Zr2Rh6B (Fm-3m) by HSE => energy of formation -1.04 eV per atom
triclinic HSCl7 (P-1) by r²SCAN+rVV10 => calculated band gap 2.46 eV
Ti3Fe4Ge2Si2 (Immm) by r²SCAN => mean Bader charge (Ti) 1.39 e, mean Bader charge (Fe) -0.19 e, mean Bader charge (Ge) -1.13 e, mean Bader charge (Si) -0.57 e
rhombohedral Sr3PbNiO6 (R-3c) by r²SCAN+U => nearest neighbours (Ni–O) 2.10 Å, nearest neighbours (Pb–O) 2.23 Å, nearest neighbours (Sr–O) 2.52 Å